Sc3SeS2(100) surface (Immm, #71), thickness t = 7.4 Å; LDA; density of states within about 0.2 eV of the Fermi energy: 0.661 states/eV per atom
infinite-layer CaCuO2, (110) plane strained biaxially by +1.6%, remaining dimensions unchanged; r²SCAN; density of states within about 0.2 eV of the Fermi energy: 0.175 states/eV per atom; average band velocity magnitude at EF: 6.762 10⁵ m/s; orientationally averaged unscreened plasma frequency: 4.281 eV; mean ρ0 × λ over crystal directions: 18.93 10⁻¹⁶ Ω m²; elastic strain energy: 5.748 meV per atom; mean in-plane stress (negative in compression): 4.776 GPa
In2Sn7(0001) surface (P-31m, #162), thickness t = 8.6 Å; PBEsol; density of states within about 0.2 eV of the Fermi energy: 0.493 states/eV per atom
AgSnSb (P3m1, #156), (0001) plane strained biaxially by +1%, remaining dimensions unchanged; HSE06; density of states within about 0.2 eV of the Fermi energy: 0.367 states/eV per atom; average band velocity magnitude at EF: 8.941 10⁵ m/s
Pd2CuSn4 (R-3m), +1% biaxial strain in the (11-20) plane; r2SCAN+SOC; density of states within about 0.2 eV of the Fermi energy: 0.357 states/eV per atom
TaRu7 (Fm-3m, #225); LDA; density of states within about 0.2 eV of the Fermi energy: 0.992 states/eV per atom
WCo2Ni (P4/mmm), +2.4% uniaxial strain along [001]; WC (remark: doubtful: the average over energy may be far from the value at the Fermi level itself, and can even change the other way); density of states within about 0.2 eV of the Fermi energy: 0.555 states/eV per atom
MgHfZrZn (P4mm, #99); PBEsol; density of states within about 0.2 eV of the Fermi energy: 0.834 states/eV per atom; Hill shear modulus: 42.37 GPa; Hill-averaged Young's modulus: 108.0 GPa; C11: 133.7 GPa; C12: 33.56 GPa; C13: 67.14 GPa
TiIr2Al (Fm-3m, #225); r²SCAN; density of states within about 0.2 eV of the Fermi energy: 1.183 states/eV per atom; average band velocity magnitude at EF: 2.093 10⁵ m/s
β-ditantalum nitride, [1-100] axis strained uniaxially by -1.2%; PBEsol; density of states within about 0.2 eV of the Fermi energy: 0.349 states/eV per atom; elastic strain energy: 2.086 meV per atom; uniaxial stress (+ tensile, − compressive): -4.154 GPa
PtNi2(010) surface (C2/m, #12), thickness t = 3.7 Å; PBEsol; density of states within about 0.2 eV of the Fermi energy: 1.667 states/eV per atom; spin polarisation of the electronic states near the Fermi level: -60.58 %; largest atomic spin magnetic moment: 0.891 μB
Rh3Al3Si (R-3m, #166); PBEsol+SOC; density of states within about 0.2 eV of the Fermi energy: 0.525 states/eV per atom